Q: What does r2SCAN give for GaRh2Zn6 (space group C2/m, No. 12)?
A: The bulk modulus K is 135 GPa.

Task: estimate the HSE06 result for Al3As6B2In (space group P3m1, No. 156) (lattice fixed to that of InAl3B2P6).
Answer: computed band gap 0.0 eV

Task: estimate the PET-OMat-S+D3(BJ) (machine-learned potential) result for Hf2S2Se4Sn (space group C2, No. 5).
Answer: min. optical phonon freq. at Γ (imag. as negative) 40.75 cm-1

Q: What does r2SCAN give for AsCa2O7V (space group Cm, No. 8)?
A: The 46 component of the elastic stiffness tensor in Voigt notation is 17.1 GPa.

Q: What does r²SCAN+U give for Cl6LiPbU (space group P-31c, No. 163)?
A: The distance to the convex hull is 53 meV atom⁻¹ and the density ρ is 4.32 g/cm3.

Q: What does r2SCAN give for Ag2AlO4Sc (space group P-3m1, No. 164)?
A: The isochoric specific heat capacity (298 K) is 0.440 kJ/(kg K).

Task: estimate the r2SCAN result for SrC2 (space group C2/m).
Answer: computed minimum direct band gap 2.91 eV

Q: What does SCAN+rVV10 give for PdPt2S5Te (space group Cm, No. 8)?
A: The mixing enthalpy with respect to Cm Pt3TeS5 and Cm Pd3TeS5 is -5.287 meV atom⁻¹.